Calculated properties

## Nb2TaW13 (Amm2, #38)
r²SCAN results
mean Nb–neighbor distance (8 nearest neighbors): 2.780 Å